Computed values

Q: What does r²SCAN give for orthorhombic NbO(PO4) (Pnma)?
A: The average electron effective mass is 1.00 mₑ.